Computed values

spinel Y2ZnS4 by DFT (r2SCAN) => isochoric specific heat capacity (298 K) 0.433 J g⁻¹ K⁻¹
SrCo2O4 (P21/m) by r2SCAN+U => isochoric specific heat capacity (298 K) 0.468 J g⁻¹ K⁻¹
MgCoSiO4 (Pnma) by r2SCAN+U => isochoric specific heat capacity (298 K) 0.687 J g⁻¹ K⁻¹
MgMn5O8 (I-4m2) by r2SCAN+U => isochoric specific heat capacity (298 K) 0.619 J g⁻¹ K⁻¹
Ga3AlN4 (P-43m) by DFT (r2SCAN) => isochoric specific heat capacity (298 K) 0.460 J g⁻¹ K⁻¹
CsRb2PdF5 (P4/mbm) by DFT (r2SCAN) => isochoric specific heat capacity (298 K) 0.405 J g⁻¹ K⁻¹
K4CdP2 (R-3m) by r2SCAN+rVV10 => isochoric specific heat capacity (298 K) 0.507 J g⁻¹ K⁻¹
Ba3Sr4O7 (Immm) by DFT (r2SCAN) => isochoric specific heat capacity (298 K) 0.367 J g⁻¹ K⁻¹
Y3O2F5 (Pnma) by DFT (r2SCAN) => isochoric specific heat capacity (298 K) 0.531 J g⁻¹ K⁻¹
AlF3 (P4/nmm) by DFT (r2SCAN) => isochoric specific heat capacity (298 K) 0.882 J g⁻¹ K⁻¹
TlClO4 (Pnma) by DFT (r2SCAN) => isochoric specific heat capacity (298 K) 0.341 J g⁻¹ K⁻¹
MgZnO2 (R-3m) by DFT (r2SCAN) => isochoric specific heat capacity (298 K) 0.651 J g⁻¹ K⁻¹